Task: estimate the r²SCAN-L result for rock-salt CaO (Fm-3m).
Answer: unit cell volume (Z = 4) 110.1 Å³ and volume per atom 13.76 Å³

Task: estimate the MACE-MPA-0 (machine-learned potential) result for AlGa7P8 (#156).
Answer: unit cell volume 335.6 Å³ and number of formula units Z 1

Task: estimate the r2SCAN result for BFO (BiFeO3) (#9).
Answer: unit-cell volume (20 atoms) 269.8 Å³

Task: estimate the HSEsol result for TaTi3Mo4 (Pmm2).
Answer: cell volume (8 atoms) 127.5 Å³

Task: estimate the SevenNet-l3i5 (machine-learned potential) result for GePtRuSi (#6).
Answer: unit cell volume 121.4 Å³ and number of atoms in the cell 8

Task: estimate the HSE06 result for Al2Mg2MnRu (#65) (remark: doubtful).
Answer: unit cell volume (Z = 2) 231.9 Å³ and volume per atom 19.33 Å³

Task: estimate the optB86b-vdW result for Tl2SrTe2 (R-3m).
Answer: unit-cell volume (hexagonal axes, 15 atoms) 545.9 Å³

Task: estimate the MACE-MPA-0 (machine-learned potential) result for NiPt (P-6m2).
Answer: cell volume V (Z = 1) 27.24 Å³ and volume per atom 13.62 Å³

Q: What does r2SCAN give for fluorite-type niobium dihydride?
A: The unit cell volume is 93.96 Å³ and the number of formula units Z is 4.

Q: What does r2SCAN give for CdSeTeZn (#156)?
A: The volume of the conventional unit cell is 229.7 Å³ and the number of formula units Z is 2.

Q: What does r2SCAN give for B4Co3Ru3Y2 (#191)?
A: The conventional cell volume (Z = 1) is 143.3 Å³.

Task: estimate the PBEsol result for HfZrTi2O8 (Pmm2).
Answer: unit cell volume 119.2 Å³, number of formula units Z 1 and volume per atom 9.932 Å³